| Formula | Space group | Functional | Result |
|---|---|---|---|
| Ge$_{2}$TaV$_{2}$W | P4mm | r2SCAN+D3(BJ) | conventional cell volume (6 atoms) 87.54 Å³ |
| Ag$_{2}$HfO$_{4}$Pb | P$\bar{3}$m1 | PBEsol | conventional cell volume 127.9 Å³; number of formula units Z 1 |
| NPdZr$_{2}$ | P6$_{3}$/mmc | PET-MAD-S 1.6 (machine-learned potential) | conventional cell volume 126.3 Å³; number of atoms in the cell 8 |
| CdInSbTe | Pmn21 | r2SCAN+rVV10 | conventional cell volume (Z = 2) 277.2 Å³ |
| N$_{2}$NbZr | P$\bar{6}$m2 | PET-OMat-S (machine-learned potential) | conventional cell volume 45.83 Å³; number of formula units Z 1 |
| AgInO | C2/m | PBE | conventional cell volume (24 atoms) 491.4 Å³; volume per atom 20.47 Å³ |
| FeKO$_{2}$ | Pbca | PBE | conventional cell volume (Z = 16) 1025 Å³; volume per atom 16.01 Å³ |
| Mg$_{2}$S$_{4}$Sn | I$\bar{4}$2m | PBEsol | conventional cell volume 348.7 Å³; number of formula units Z 2; volume per atom 24.91 Å³ |
| AlBP$_{2}$ | P3m1 | PBEsol | conventional cell volume 63.08 Å³; number of formula units Z 1; volume per atom 15.77 Å³ |
| AlRuAs | P4/nmm | LDA | conventional cell volume 93.05 Å³; number of formula units Z 2 |
| CoCuSi$_{2}$W$_{8}$ | P422 | PBEsol | conventional cell volume (Z = 1) 169.9 Å³; volume per atom 14.16 Å³ |
| SV | Pnma | r²SCAN | conventional cell volume 108.0 Å³; number of atoms in the cell 8; volume per atom 13.50 Å³ |
| zircon-type LaO$_{4}$V | - | LDA | conventional cell volume 351.5 Å³; number of formula units Z 4; volume per atom 14.65 Å³ |
| AlGa$_{7}$P$_{8}$ | P$\bar{4}$m2 | PBEsol | conventional cell volume 322.5 Å³; number of formula units Z 1 |
| CuSe$_{2}$Zn | R3m | SevenNet-0 (machine-learned potential) | conventional cell volume (hexagonal axes) 268.4 Å³; number of formula units Z 3 |
| In$_{2}$La$_{4}$O | I4/mmm | PBEsol | conventional cell volume 402.3 Å³; number of atoms in the cell 14; volume per atom 28.74 Å³ |
| SnPb2SeTe2 | P-3m1 | r²SCAN | conventional cell volume 193.1 Å³; number of formula units Z 1 |
| CdMgSSe | Cm | r²SCAN | conventional cell volume (16 atoms) 411.3 Å³ |
| AgCd$_{2}$InSe$_{4}$ | Cm | PET-OMAD-S (machine-learned potential) | conventional cell volume (16 atoms) 443.3 Å³; volume per atom 27.71 Å³ |
| AgCa$_{2}$Mg$_{3}$ | P6$_{3}$/mmc | PBEsol | conventional cell volume (Z = 2) 303.0 Å³ |
| TlPb2BiTeSe3 | Pmmm | r2SCAN+rVV10 | conventional cell volume (Z = 1) 238.1 Å³ |
| rock-salt ZrC | Fm-3m | PBE+rVV10L | conventional cell volume 103.9 Å³; number of formula units Z 4; volume per atom 12.98 Å³ |
| Rb2GaVF6 | R-3m | r2SCAN+U | conventional cell volume (hexagonal axes) 513.0 Å³; number of formula units Z 3; volume per atom 17.10 Å³ |
| In7Si | R-3m | r²SCAN | conventional cell volume (hexagonal axes, Z = 12) 2543 Å³ |